| Crystal | Symmetry | System | Functional | Harmonic lattice specific heat at 298 K computed with the PBEsol functional [J/(mol K)] |
|---|---|---|---|---|
| WPdP8 | P-31c | - | PBEsol, harmonic, at constant volume | 210 |
| KBe2P2 | I4/mmm | element: K | PBEsol, harmonic, at constant volume | 102.5 |
| CaPrCo2O6 | R32 | - | PBEsol, harmonic, at constant volume | 204 |
| BeZnSn2As4 | I-4 | - | PBEsol, harmonic, at constant volume | 181.6 |
| TlInPb2 | R-3m | - | PBEsol, harmonic, at constant volume | 99.2 |
| NbOsSb | F-43m | element: Sb | PBEsol, harmonic, at constant volume | 70.5 |
| RbPb2Cl5 | I4/mcm | - | PBEsol, harmonic, at constant volume | 194.4 |
| Ba2SrAg3P3 | P-62m | element: Sr | PBEsol, harmonic, at constant volume | 214.2 |